formula; space group; functional; result
cubic BaSi₂; -; MACE-MPA-0 (machine-learned potential); "unit cell volume 304.1 Å³; number of atoms in the cell 12"
Cu₂O₈Ti₃; C2/m; r²SCAN+U; "unit cell volume 284.7 Å³; number of formula units Z 2; volume per atom 10.95 Å³"
BaNi2F8; C2; r²SCAN+U; "unit cell volume 304.5 Å³; number of atoms in the cell 22; volume per atom 13.84 Å³"
Hf₂S₃TaTe₃; Cm; r²SCAN+D3(BJ); unit cell volume (18 atoms) 466.6 Å³
CuInS₅Zn₃; P1; r²SCAN; unit cell volume (10 atoms) 202.0 Å³
cubic PSn; -; GGA-PBEsol; "unit cell volume 171.7 Å³; number of atoms in the cell 8"
La₂Si₃Zn₆; P-62m; r²SCAN; unit cell volume (11 atoms) 204.2 Å³
Cd3Ge3S2Se2Te2; Cm; r²SCAN; unit cell volume (Z = 2) 574.8 Å³
ordered Cd₀.₂Hg₀.₈Te; Imm2; PET-MAD-S 1.6 (machine-learned potential); "unit cell volume 709.4 Å³; number of atoms in the cell 20"
ThMn2Si2; I4/mmm; r²SCAN; unit cell volume (10 atoms) 176.5 Å³
Cs2Pb2Br5I; Cmmm; LDA; "unit cell volume 793.5 Å³; number of formula units Z 2"
As₃Br₃P₂Ti₂; Cm; PBE+D3(BJ); unit cell volume (Z = 2) 437.5 Å³
LaSc; P4/nmm; GGA-PBEsol; unit cell volume (4 atoms) 114.5 Å³
Br₂Cl₄K₂Mn; I4/mmm; GGA-PBEsol; "unit cell volume 469.0 Å³; number of formula units Z 2"
FeCoNi2; C2/m; SevenNet-l3i5 (machine-learned potential); unit cell volume (8 atoms) 86.75 Å³
Sr5MnFe4O10; Cmmm; r²SCAN+U; "unit cell volume 1110 Å³; number of formula units Z 4"